Simulation summary

Crystal; Space group; System; Theory; Remark; Result
DyMoO4Cl; C2/m; Dy-on-Mo antisite (Dy_Mo); r²SCAN with HSE06 band edges; further charges may be stable; "unpaired electrons outside 4f shells (charge +3) 0.00; unpaired electrons outside 4f shells (charge +2) 1; unpaired electrons outside 4f shells (charge +1) 0.00; unpaired electrons outside 4f shells (charge -1) 0.00; unpaired electrons outside 4f shells (charge -2) 1; unpaired electrons outside 4f shells (charge -3) 0.00"
BaBiSbO6; P-31c; Bi-site Nd (Nd_Bi); r²SCAN with HSE06 band edges; -; "unpaired electrons outside 4f shells (charge +2) 0.00; unpaired electrons outside 4f shells (charge 0) 0.00; unpaired electrons outside 4f shells (charge -1) 1; unpaired electrons outside 4f shells (charge -2) 0.00"